Computed values

Q: What does r2SCAN meta-GGA give for a GaIrRh$_{2}$MgGe(001) slab (Pnma)?
A: The adsorption energy of H by r2SCAN is -0.87 eV, the adsorption energy of OH by r2SCAN is -0.29 eV and the adsorption energy of H less that of OH by r2SCAN is -0.58 eV.

Task: estimate the r2SCAN meta-GGA result for a CoCaO$_{3}$(130) slab (Cmcm).
Answer: adsorption energy of H by r2SCAN -1.82 eV, adsorption energy of CH3 by r2SCAN -0.42 eV and adsorption energy of H less that of CH3 by r2SCAN -1.40 eV

Q: What does r2SCAN meta-GGA give for a CaF2-type CoSi$_{2}$(111) slab (slab: large)?
A: The adsorption energy of H by r2SCAN is -0.61 eV, the adsorption energy of S by r2SCAN is -1.00 eV and the adsorption energy of H less that of S by r2SCAN is 0.38 eV.